According to r²SCAN, the (101) surface of SrFe2P2 [I4/mmm] (ending in half a plane of Sr over Fe) has a displacement of surface strontium atoms away from the middle of the slab of -0.26 Å.

According to r²SCAN, Cu2Ti4SbP5 [Fmm2, #42] has a density ρ of 5.370 g/cm3, an average nearest-neighbour interatomic distance of 2.505 Å, a lattice parameter a of 6.908 Å, a unit cell dimension b of 6.908 Å, a c of 15.43 Å and a Sb–neighbour distance averaged over the 5 closest atoms of 2.665 Å.

According to r2SCAN+U, AgHgNiF6 [C2/c, #15] has a per-atom electron population of the occupied Ag(4d) states of 9.3, an occupied Ag 4d band center relative to the valence band maximum of -2.11 eV, a per-atom electron population of the occupied Hg(5d) states of 9.9, an occupied Hg 5d band center relative to the valence band maximum of -4.31 eV, a per-atom electron population of the occupied Ni(3d) states of 8.1 and an occupied Ni 3d band center relative to the valence band maximum of -1.89 eV.

At the G0W0 with spin-orbit coupling level, Cd2SiTe4 [I-4, #82] shows a computed band gap E_g of 1.9 eV.

At the r2SCAN+rVV10 level, a-Te-Si-Ge (30 at.% Si and 12 at.% Ge, balance Te) (remark: a learned potential made the glass) shows a Born effective charge averaged over Ge atoms of 1.57 e, a Born effective charge averaged over Si atoms of 1.40 e and a Born effective charge averaged over Te atoms of -1.12 e.

According to r²SCAN, V2NiGe [P4/mmm, #123] has an avg. Im ε_inter for λ from 800 to 2500 nm of 32.

At the r2SCAN shifted to the HSE06 gap level, Li2PbUSe4 [P2/m, #10] shows a computed optical absorption onset relative to E_g of 0.23 eV, a direct-transition absorption onset at α = 10 × 10⁴ cm⁻¹ of 2.48 eV, a direct absorption coefficient at 589 nm of 1.5 per μm and a maximum theoretical PV efficiency for a 0.5-micrometer-thick absorber (direct absorption only) of 19.8 %.

At the r²SCAN level, BeAs2 [P21/c] (at 600 K) shows a lattice heat conductivity of 18 W/(m K), a lattice contribution to thermal conductivity in the isotopically pure limit of 18 W/(m K), a lattice contribution to the thermal conductivity with 100 nm grains of 7.3 W/(m K), a thermal diffusivity α (lattice only) of 8.6 mm²/s, a volumetric heat capacity at constant volume of 2.04 MJ/(m³ K) and a heat-capacity-weighted mean anharmonic linewidth relative to frequency (%) of 0.92.

According to AM05, Rb2CaClI3 [Immm, #71] (remark: doubtful: it includes the strain energy of another functional's geometry) has a formation energy per atom of -1.7 eV per atom.

According to r²SCAN, Mg6Rh2Pd [P-3m1, #164] has a DOS(E_F) of 0.24 per eV per atom.

According to r²SCAN, CaPd2Ag10 [Fmmm] has a reflectivity (450 nm) of 55 %, a reflectivity (550 nm) of 66 %, a reflectivity (633 nm) of 75 % and a reflectivity (650 nm) of 76 %.

According to HSE06, a thin (100)-oriented layer of Ta3W2Mo (roughly 8 angstroms thick, using the ordered phase's crystallographic axes, outermost tungsten atoms replaced by cobalt) has a total magnetic moment per atom of 0.1 Bohr magnetons per atom.

According to r²SCAN, CaHfGe2O7 [C2, #5] has an electronic band gap at the r2SCAN level without SOC of 4.74 eV.

According to r²SCAN, dilute-limit As incorporation in Hf5Ge3 [P63/mcm, #193] (remark: it replaces Ge) has an E_sol at the solubility limit of 0.26 eV and a solute relaxation volume of -0.8 Å³ per solute atom.

At the r²SCAN level, Zr6RuSi2 [P-62m, #189] shows a shortest Zr–Ru bond length of 2.65 Å and a shortest Zr–Si bond length of 2.86 Å.

At the HSE06 with spin–orbit coupling level, conduction electrons in TeSO4 [Ima2, #46] shows a Seebeck coefficient α for a doping density of 1e+18/cm³ at 900 K of -733 uV/K, a Seebeck coefficient α for a doping density of 1e+19/cm³ at 900 K of -534 uV/K, a Seebeck coefficient α for a doping density of 1e+20/cm³ at 900 K of -337 uV/K and a Seebeck coefficient α for a doping density of 1e+21/cm³ at 900 K of -146 uV/K.

According to r²SCAN, Sr3Ag7Ga2 [R-3m, #166] has a cell volume per atom of 22 Å3/atom.

According to PBEsol, rock salt InTe has a density of states N(E) averaged over approximately E_F ± 0.4 eV of 0.405 states/eV per atom.

According to HSE06, YRh2NiB [P4/mmm, #123] (uniaxial [100] strain of +2%, laterally clamped) (remark: without LO-TO splitting) has a highest-frequency Γ mode without LO–TO splitting of 497 cm-1.

According to r²SCAN, Y3MgIn [Cmcm, #63] has a number of electrons per f.u. not assigned to any atom of 0.28.

At the r²SCAN level, Fe3Al [I4/mmm] shows a worst-axis resistivity scaling figure of merit ρ_0 × λ of 13.1 ×10⁻¹⁶ Ω m² and a spin polarization of the current of 77 %.

According to r2SCAN+rVV10, amorphous aluminum silicon boron strontium oxide (Si/(Al+Si+B+Sr) = 0.2, B/(Al+Si+B+Sr) = 0.16, Sr/(Al+Si+B+Sr) = 0.07) (remark: a learned potential made the glass) has a Born effective charge averaged over Al atoms of 2.73 e, a Born effective charge averaged over B atoms of 2.12 e, a Born effective charge averaged over O atoms of -1.72 e, a Born effective charge averaged over Si atoms of 3.13 e and a Born effective charge averaged over Sr atoms of 2.48 e.

At the r²SCAN level, LaMgAuP2 [P3m1, #156] shows an effective e_33 along the optimum direction of 1.10 C/m2, an effective d_33 along the optimum direction of 9.6 pC/N, a highest piezoelectric d constant for shear deformation of 15.8 pC/N, an unsigned hydrostatic piezo coefficient d_h of 6.5 pC/N, a maximum g_33 over all directions of 42.7 mV m/N and a maximum piezoelectric coupling k² for the thickness mode of 4.2 %.

According to HSEsol, CaZn3SeTe3 [R3m, #160] (+1.6% (0001) biaxial strain) has a computed band gap E_g of 2.0 eV.